{"compound": "amorphous Si0.881N0.119:H (41 at.% H, density 1.725 g/cm³)", "method": "r²SCAN with HSE06's shift", "remark": "a learned potential made the glass; this method failed a lab check: refractive index", "n at 633 nm": 2.890}
{"compound": "amorphous indium zinc gallium oxide (In0.64Zn0.31Ga0.05O1.345)", "method": "r²SCAN with HSE06's shift", "remark": "a learned potential made the glass", "n at 633 nm": 2.152}
{"compound": "amorphous Si–C–O–H (51 at.% Si, 25 at.% C, 5 at.% O and 19 at.% H, density 1.943 g/cm³)", "method": "r²SCAN with HSE06's shift", "remark": "a learned potential made the glass; this method failed a lab check: refractive index", "n at 633 nm": 2.596}
{"compound": "amorphous Zn0.73In0.13Hf0.09Sn0.05Ox", "method": "r²SCAN with HSE06's shift", "remark": "a learned potential made the glass", "n at 633 nm": 2.070}
{"compound": "amorphous Si69N22B9 at 2.233 g/cm³", "method": "r²SCAN with HSE06's shift", "remark": "a learned potential made the glass; this method failed a lab check: refractive index", "n at 633 nm": 3.554}